DFT results

Calculations on NaLaBi (I4/mmm) with DFT (PBE) yield a unit cell volume (12 atoms) of 439.6 Å³.
With PET-MAD-S 1.6 (machine-learned potential), we obtain for RbInPo (Cmcm) a unit cell volume of 499.3 Å³ and a number of atoms in the cell of 12.
Calculations on CsFeF3 (P6_3/mmc) with DFT (PBE) yield a unit cell volume (10 atoms) of 190.2 Å³ and a volume per atom of 19.02 Å³.
With HSEsol, we obtain for Ba2TaIrSe6 (P-3m1) a unit cell volume (10 atoms) of 254.7 Å³.
With PBEsol+D3(BJ), we obtain for BaO4Br2 (Ccce) (remark: doubtful: it relaxed to a cell whose proportions differ from the given one's by over 8%) a unit cell volume (28 atoms) of 480.1 Å³ and a volume per atom of 17.15 Å³.
Calculations on Be2BC (P-3m1) with r2SCAN meta-GGA yield a unit cell volume (8 atoms) of 52.48 Å³.
Calculations on In6AlP7 (R3m) with DFT (PBE) yield a unit cell volume (hexagonal axes) of 1075 Å³ and a number of atoms in the cell of 42.
Calculations on TiTa3B4 (Pmm2) with r2SCAN meta-GGA yield a unit cell volume of 88.59 Å³, a number of atoms in the cell of 8 and a volume per atom of 11.07 Å³.
Calculations on ReO3-type tungstia with r2SCAN meta-GGA yield a unit cell volume of 54.84 Å³ and a number of atoms in the cell of 4.
Calculations on BaSr2Zr2PbO9 (P3m1) with DFT (PBEsol) yield a unit cell volume (Z = 1) of 219.2 Å³.
With r2SCAN meta-GGA, we obtain for Ni8SiGe7 (R3) a unit cell volume (hexagonal axes, 48 atoms) of 602.6 Å³.
With r2SCAN meta-GGA, we obtain for AgGa9Al2 (C2/m) a unit cell volume of 431.0 Å³ and a number of atoms in the cell of 24.
With r2SCAN+rVV10, we obtain for CaCoF6 (R-3m) a unit cell volume (hexagonal axes, 24 atoms) of 275.8 Å³.
Calculations on Zn3SeTe2 (Imm2) with DFT (PBEsol) yield a unit cell volume (Z = 2) of 312.0 Å³.
With DFT (PBEsol), we obtain for Zn6S2Se3Te (P3m1) a unit cell volume of 266.5 Å³ and a number of formula units Z of 1.
Calculations on BaSb2Ga2O7 (R32) with r2SCAN meta-GGA yield a unit cell volume (hexagonal axes) of 653.0 Å³ and a number of atoms in the cell of 36.
Calculations on CaFeSiO5 (C2/c) with r2SCAN meta-GGA yield a unit cell volume of 352.3 Å³ and a number of formula units Z of 4.
Calculations on CeNiO3 (R-3c) with PET-OMat-S (machine-learned potential) yield a unit cell volume (hexagonal axes) of 356.8 Å³ and a number of formula units Z of 6.
Calculations on Pb2ZnBr6 (I4/mmm) with r2SCAN+rVV10 yield a unit cell volume (Z = 2) of 504.1 Å³.
With DFT (PBEsol), we obtain for calcium ferrite-type CaAl2O4 (Pnma) a unit cell volume of 263.2 Å³ and a number of atoms in the cell of 28.
Calculations on Cs2TeI5Br (I4mm) with r2SCAN+rVV10 yield a unit cell volume (18 atoms) of 774.7 Å³ and a volume per atom of 43.04 Å³.
Calculations on K2LiHoCl6 (P21/c) with r2SCAN+rVV10 yield a unit cell volume of 510.4 Å³, a number of formula units Z of 2 and a volume per atom of 25.52 Å³.
Calculations on TaNbC2 (P-6m2) with DFT (PBE) yield a unit cell volume (4 atoms) of 52.65 Å³.
With r2SCAN+rVV10, we obtain for BeGaPSe (R3m) a unit cell volume (hexagonal axes) of 225.6 Å³ and a number of atoms in the cell of 12.
With r2SCAN+rVV10, we obtain for theta-aluminum(III) oxide (C2/m) a unit cell volume (Z = 4) of 186.2 Å³ and a volume per atom of 9.310 Å³.
Calculations on Cr4CN3 (Pmmm) with MACE-MPA-0 (machine-learned potential) yield a unit cell volume (Z = 1) of 66.72 Å³.
Calculations on C11b NbSi2 (I4/mmm) with DFT (PBE) yield a unit cell volume of 89.02 Å³, a number of atoms in the cell of 6 and a volume per atom of 14.84 Å³.
Calculations on orthorhombic triiron boride (Pnma) with r2SCAN meta-GGA yield a unit cell volume of 159.0 Å³ and a number of atoms in the cell of 16.
With DFT (PBE), we obtain for TiGeAs2O (P2_1) a unit cell volume of 220.7 Å³ and a number of atoms in the cell of 10.
Calculations on NiSi2Se5F (Pc) with r2SCAN+rVV10 yield a unit cell volume of 1689 Å³ and a number of atoms in the cell of 72.
With r2SCAN meta-GGA, we obtain for Nb5Ga (P2/m) a unit cell volume of 104.9 Å³ and a number of formula units Z of 1.
Calculations on MgInAlTe4 (I-4) with r2SCAN meta-GGA yield a unit cell volume (Z = 2) of 480.3 Å³.